Simulation summary

formula & symmetry & system & theory & remark & result & experimental value \\
\hline
Ba$_3$Ti$_2$O$_6$ & I4/mmm & - & DFT-PBEsol & - & enthalpy of formation -2.9 eV atom⁻¹ & - \\
(101)-oriented BaLaCuTe$_3$ surface & Pnma & - & the study of adsorption in HSE06+D4 (starting from r²SCAN+rVV10's structures) & - & energy of adsorption of oxygen from D4-corrected HSE06 0.77 eV; energy of adsorption of sulfur from D4-corrected HSE06 -0.64 eV; oxygen adsorption energy minus sulfur adsorption energy using HSE06 with the D4 dispersion correction 1.408 eV & - \\
Sr5Ga6O14 & P21/c & - & DFT-HSE06 & - & volume 15 Å³/atom & - \\
Tb$_2$FeSi$_2$ & C2/m & - & DFT-r2SCAN & 4f moments left out & d ln M/d ln V 0.97; modulus of hydrostatic compression 91.8 GPa & - \\
Ti$_3$V$_2$Mn$_3$ & Immm & - & DFT-r2SCAN & - & elastic modulus c$_{11}$ 223 GPa; elastic modulus c$_{12}$ 27.3 GPa; elastic modulus c$_{13}$ 40.1 GPa; elastic modulus c$_{22}$ 218 GPa; elastic modulus c$_{23}$ 65.4 GPa; elastic modulus c$_{33}$ 207 GPa & - \\
layered Cs$_3$Sb$_2$I$_9$ & - & geometry: r2SCAN-rVV10 & r²SCAN0 & - & theoretical energy gap 2.5 eV & band gap 2.05 eV (layered perovskite) \\
Nb$_3$TeI$_4$Cl$_3$ & P3m1 & - & DFT-HSE06 & - & theoretical direct gap E$_g$^dir 1.57 eV; theoretical band gap including spin-orbit coupling 1.45 eV; theoretical lowest direct bandgap including spin-orbit interaction 1.54 eV & - \\
SrAlON & Pca21 & - & DFT-r2SCAN & - & centroid of the Sr-projected phonon DOS 132 1/cm; centroid of the Al-projected phonon DOS 448 1/cm; centroid of the O-projected phonon DOS 349 1/cm; centroid of the N-projected phonon DOS 574 1/cm & - \\
La$_2$NiRhO$_6$ & P2$_1$/c & - & r²SCAN+U & - & mean Ni spin moment together with the spin it induces in its surroundings 2 Bohr magnetons; mean Rh spin moment together with the spin it induces in its surroundings 1 Bohr magnetons & - \\
Cu$_5$Ti$_5$Ta$_4$NbO$_{25}$ & Pnma & - & DFT-r2SCAN & - & volume 15 Å³/atom & - \\
Ti$_2$Ru$_3$As$_2$ & R3m & - & DFT-r2SCAN & - & hole–LO-phonon Fröhlich coupling α$_h$ 0.233; hole-polaron binding energy E$_b$ 8.8 meV; m* (hole polaron) 0.43 m_0; average ħω_LO 38 meV & - \\
CuGa$_3$ & P4/mmm & - & DFT-r2SCAN & - & shortest Cu–Ga distance 2.61 Å; distance between nearest gallium atoms 2.82 Å & - \\
AgCu(SeO$_4$)$_2$ & P-1 & - & DFT-r2SCAN & - & vibrational contribution to the free energy at 50 K 69 meV atom⁻¹; vibrational contribution to the free energy at 100 K 66 meV atom⁻¹; vibrational contribution to the free energy at 200 K 55 meV atom⁻¹; vibrational contribution to the free energy at 298 K 36 meV atom⁻¹; vibrational contribution to the free energy at 600 K -58 meV atom⁻¹; vibrational contribution to the free energy at 1000 K -236 meV atom⁻¹ & - \\
Zr$_6$RuSe$_2$ & P-62m & - & DFT-r2SCAN & - & absorption cross section per particle volume (C$_{abs}$/V) for a small sphere immersed in water, 400 to 700 nm 14 μm²/μm³; absorption cross section per particle volume (C$_{abs}$/V) for a small sphere immersed in water, 700 to 1350 nm 3.7 μm²/μm³ & - \\
RbK2YV2O8 & P-3m1, trigonal & - & r²SCAN shifted to the HSE06 gap & - & long-wavelength refractive index 1.82; electronic dielectric constant 3.31; optical constant n at 589 nm 1.86; long-wavelength Δn 0.067; birefringence Δn at 589 nm 0.071; V-number 30 & - \\
GeSi2O6 & C2/c & Al on Ge's site & DFT-HSE06 & further charges may be stable & (−/0) level relative to the valence band maximum 1.39 eV; (−/0) level's depth below the conduction band minimum 5.24 eV & - \\
BaSr8As6 & R-3 & - & r²SCAN+rVV10 & - & bulk modulus B$_0$ 27 GPa & - \\
Ti$_3$TaPd$_2$ & P4/mmm & - & DFT-r2SCAN & - & elastic modulus c$_{11}$ 216 GPa; elastic modulus c$_{12}$ 110 GPa; elastic modulus c$_{13}$ 153 GPa; elastic modulus c$_{33}$ 173 GPa; elastic modulus c$_{44}$ 77.0 GPa; elastic modulus c$_{66}$ 38.7 GPa & - \\
AlSiSe3 & P-31m & - & r²SCAN+rVV10 & - & vibrational contribution to the free energy at 50 K 40 meV atom⁻¹; vibrational contribution to the free energy at 100 K 36 meV atom⁻¹; vibrational contribution to the free energy at 200 K 20 meV atom⁻¹; vibrational contribution to the free energy at 298 K -6 meV atom⁻¹; vibrational contribution to the free energy at 600 K -128 meV atom⁻¹; vibrational contribution to the free energy at 1000 K -348 meV atom⁻¹ & - \\
L12 MnPt3 & Pm-3m & +2% biaxial strain in the (111) plane, other dimensions held & DFT-HSE06 & - & theoretical energy gap 0.0 eV & - \\
Li$_3$Ra$_2$TaN$_4$ & C2/c & - & DFT-r2SCAN & - & m$_e$* 0.57 m_0 & - \\
Sc3In2Al & P4/mmm & - & rMS-RPBEl & - & volume 22 Å³/atom & - \\
K$_2$CuCoH$_6$ & P-3m1 & - & DFT-r2SCAN & - & enthalpy of formation -0.2 eV atom⁻¹ & - \\
Zr$_4$SiGeAs$_2$Te$_4$ & I-42m & - & DFT (LDA) & - & mean density of states in a window of roughly ±0.4 eV centred on E$_F$ 0.357 states/eV per atom & - \\